Computed values

copper rhodium bromide CuRhBr4 [P2/m] by r2SCAN+rVV10 → density 5.77 g/cm³, energy above competing phases 59 meV/atom, cohesive energy 3.08 eV/atom, states at Fermi level 0.36 per eV per atom